{"compound": "CdTiTeO6", "space_group": "P-31c", "method": "DFT-r2SCAN", "unit cell volume (18 atoms) [Å³]": 222.5}
{"compound": "InAl3P2As2", "space_group": "R3m", "method": "DFT-HSE06", "unit cell volume (hexagonal axes, 24 atoms) [Å³]": 551.0}
{"compound": "Sr8Ni", "space_group": "I-4m2", "method": "DFT-r2SCAN", "unit cell volume [Å³]": 1823, "number of atoms in the cell": 36}
{"compound": "Cu3Au3As2", "space_group": "Fmmm", "method": "optB88-vdW", "unit cell volume [Å³]": 873.6, "number of formula units Z": 4}
{"compound": "palmierite-type Sr3(PO4)2", "method": "DFT-r2SCAN", "unit cell volume (hexagonal axes, 39 atoms) [Å³]": 498.8, "volume per atom [Å³]": 12.79}
{"compound": "Cr6CdGe", "space_group": "Pm-3", "method": "PET-OMat-S (machine-learned potential)", "unit cell volume [Å³]": 103.4, "number of atoms in the cell": 8}
{"compound": "MnIn", "space_group": "P6/mmm", "method": "DFT (LDA)", "remark": "doubtful", "unit cell volume [Å³]": 99.91, "number of atoms in the cell": 6}
{"compound": "SnGe2SiO8", "space_group": "Pmmm", "method": "DFT-r2SCAN", "unit cell volume [Å³]": 116.4, "number of atoms in the cell": 12}